cubic CuPtMg$_2$ in Fm$\bar{3}$m by r2SCAN meta-GGA => DOS at E$_F$ 0.30 per eV per atom
Cd3ZnSe2Te2 in Pmm2, neutral Cd-on-Zn antisite, 32-atom cell, from the pure elements by DFT-LDA (remark: doubtful: it includes the strain energy of another functional's geometry) => energy of formation -0.19 eV
triclinic C$_{26}$H$_{36}$Cd$_2$N$_2$Se$_6$ in P$\bar{1}$ by r²SCAN+rVV10 => 2p orbital population per N atom (occupied states) 2.3, occupied N 2p band center relative to the valence band maximum -7.88 eV, 1s orbital population per H atom (occupied states) 0.6, occupied H 1s band center relative to the valence band maximum -6.82 eV, 4d orbital population per Cd atom (occupied states) 10, occupied Cd 4d band center relative to the valence band maximum -8.28 eV
chalcopyrite CdSnP2 in I-42d, (101) surface, ending in half a plane of P over Cd, P and Sn, from the bulk band edges by HSE06 hybrid DFT => surface ionization potential 5.05 eV
cubic Sc$_2$Ni$_2$O$_7$ in Fd$\bar{3}$m, scandium antisite on the nickel site, atomic chemical potentials pinned by the products of host decomposition by r²SCAN with HSE06 band edges (remark: further charges may be stable) => formation energy at the VBM for charge state 0 3.27 eV, formation energy at the VBM for charge state -1 3.55 eV
tetragonal Bi$_2$Au$_2$Ag in P4/mbm by r2SCAN meta-GGA => reflectance at 450 nm 63 %, reflectance at 550 nm 68 %, reflectance at 633 nm 67 %, reflectance at 650 nm 67 %
tetragonal SrLi$_4$P$_3$ in I4/mmm by the RPA on the volume (on r²SCAN's orbitals) => V$_0$ (RPA) 17.50 Å³ per atom
orthorhombic CuSO$_4$ in Pban by r²SCAN+U+rVV10 => S–O nearest-neighbor distance 1.48 angstrom, Cu–O nearest-neighbor distance 1.96 angstrom
orthorhombic Sn$_3$AlBa$_4$ in Pmm2 by r2SCAN meta-GGA => ρ × λ (worst axis) 702 ×10⁻¹⁶ Ω m², transport spin polarisation 5 %
HgTcO4Cl in C2/m by r²SCAN+rVV10 => ΔE$_f$ -1.17 eV atom⁻¹
orthorhombic Ti$_4$LaSr$_3$O$_{12}$ in Amm2 by r²SCAN+U => Ti–O nearest-neighbor distance 1.96 angstrom, La–O nearest-neighbor distance 2.54 angstrom, Sr–O nearest-neighbor distance 2.60 angstrom
tetragonal ZnRh$_4$Si$_2$ in P4/mmm by r2SCAN meta-GGA => electrical resistivity at 300 K 4.8 μΩ·cm
monoclinic Np$_2$CeK$_3$O$_9$ in Cm by r2SCAN meta-GGA => effective density of states at the valence band edge at 300 K 8e+20 cm⁻³, E(VB) − E(VB−1) in the spin channel of the valence-band maximum 0.46 eV, absolute VBM↑–VBM↓ separation 1.14 eV
tetragonal Co$_2$MgSc$_3$ in P4/mmm by r2SCAN meta-GGA => incompressibility 72 GPa
Na3PbF7 in Cm by r2SCAN meta-GGA => electron m* (∥ b) 0.88 m_e, effective electron mass along c* 0.93 m_e, conduction-band effective mass along a 0.98 m_e
monoclinic MoTl$_2$I$_2$Cl$_4$ in C2/m by r²SCAN+U+rVV10 => m* of holes at 2° from the c-axis 0.37 m_e, b-axis hole effective mass 4.7 m_e, m$_h$* (2° from a*) 12 m_e
cubic IrTaSi in F$\bar{4}$3m, T = 600 K by r2SCAN meta-GGA => frequency below which phonons contribute 50% of κ$_L$ in 100 nm grains 92 cm-1, frequency below which phonons contribute 90% of κ$_L$ in 100 nm grains 160 cm-1
monoclinic NdSbO$_4$ in P2$_1$/c by r2SCAN meta-GGA => ΔE$_f$ -2.55 eV atom⁻¹
monoclinic Cd$_5$SrSe$_6$ in C2/m by MS-B86bl => m$_e$* 0.10 m_e
trigonal Mg$_2$CaSr$_3$Ba$_2$Si$_4$O$_{16}$ in P3m1 by r2SCAN meta-GGA (remark: has imaginary modes) => ion-clamped dielectric constant 3.15, optical refractive index 1.78, refractive index anisotropy (Δn) 0.041, sub-bandgap reflectance 0.078, electronic polarisability 36.1 Å³ per formula unit, frequency of the highest polar LO mode 1083 cm-1
interface of In$_{0.25}$Al$_{0.5625}$Ga$_{0.1875}$As with In$_{0.375}$Al$_{0.625}$As$_{0.75}$Sb$_{0.25}$ grown on InP(001) by HSE06 + SOC => conduction-band offset (In$_{0.375}$Al$_{0.625}$As$_{0.75}$Sb$_{0.25}$ minus In$_{0.25}$Al$_{0.5625}$Ga$_{0.1875}$As) 0.099 eV, valence-band offset (In$_{0.25}$Al$_{0.5625}$Ga$_{0.1875}$As minus In$_{0.375}$Al$_{0.625}$As$_{0.75}$Sb$_{0.25}$) -0.266 eV, calculated energy gap of In$_{0.25}$Al$_{0.5625}$Ga$_{0.1875}$As 1.487 eV, calculated energy gap of In$_{0.375}$Al$_{0.625}$As$_{0.75}$Sb$_{0.25}$ 1.320 eV
A15 AuV$_3$ by PET-OMAD-S (machine-learned potential) => polycrystalline shear modulus in the Voigt-Reuss-Hill approximation 69.93 GPa, Hill-averaged Young's modulus 187.4 GPa, C$_{11}$ 340.1 GPa, C$_{12}$ 123.0 GPa, C$_{44}$ 51.72 GPa, Poisson's ratio (Hill) 0.340
interface of AlSb$_{0.625}$As$_{0.375}$ with GaSb grown on InAs(001) by HSE06 + SOC => conduction-band offset (GaSb minus AlSb0.625As0.375) -0.156 eV, valence-band offset (AlSb0.625As0.375 minus GaSb) -0.591 eV, calculated energy gap of AlSb0.625As0.375 1.357 eV, calculated energy gap of GaSb 0.610 eV
monoclinic In$_5$Au$_2$Ba in C2/m by r2SCAN meta-GGA => plasma frequency 4.51 eV, rms Fermi velocity ⟨v_F²⟩^(1/2) 7.68 ×10⁵ m/s, λ × ρ$_0$ 19.4 ×10⁻¹⁶ Ω m², minimum unscreened plasma frequency 4.00 eV, ω$_p$,max 5.08 eV, product of resistivity and electron mean free path along the most favourable axis 15.6 ×10⁻¹⁶ Ω m²
monoclinic Na$_2$CN$_2$ in C2/m, n-type conduction by r²SCAN + SOC => thermopower at 900 K for a doping level of 1e+18 cm⁻³ -590 μV/K, thermopower at 900 K for a doping level of 1e+19 cm⁻³ -392 μV/K, thermopower at 900 K for a doping level of 1e+20 cm⁻³ -203 μV/K, thermopower at 900 K for a doping level of 1e+21 cm⁻³ -63 μV/K
CuIn4AlSe8 in P-42m by r²SCAN+rVV10 => 4p orbital population per Se atom (occupied states) 4.6, occupied Se 4p band center relative to the valence band maximum -3.03 eV
cubic MgN$_2$O$_6$ in Pa$\bar{3}$ by r2SCAN meta-GGA => heat capacity per unit mass at constant volume and 298 K 0.914 J/(g K)
triclinic C$_{12}$H$_{12}$Cl$_4$N$_2$Pd in P$\bar{1}$ by HSE06+D3(BJ) => m$_e$* 1.03 m_e
Cs2PbMnBr6 in P-3m1 by r²SCAN+U+rVV10 => manganese electric field gradient (V$_{zz}$) 0.32 ×10²¹ V/m², electric field gradient asymmetry η at the manganese nucleus 0.00, Mn quadrupolar coupling constant C$_Q$ (absolute value) 2.55 MHz, highest NQR transition frequency for Mn 0.766 MHz, bromine electric field gradient (V$_{zz}$) -10.7 ×10²¹ V/m², electric field gradient asymmetry η at the bromine nucleus 0.25
monoclinic CrTe$_2$I in C2/m by r²SCAN+rVV10 => mean Bader effective charge Q$_B$ of Cr 1.03 e, mean Bader effective charge Q$_B$ of Te -0.28 e, mean Bader effective charge Q$_B$ of I -0.47 e
orthorhombic Mg$_2$Sr$_3$Ba$_3$ in Immm by r2SCAN meta-GGA => elastic stiffness constant C$_{44}$ 11.0 GPa, elastic stiffness constant C$_{55}$ 9.7 GPa, elastic stiffness constant C$_{66}$ 10.2 GPa
rhombohedral ScCaSeS in R3m by HSE06 hybrid DFT => atomic volume 21.2 Å³ per atom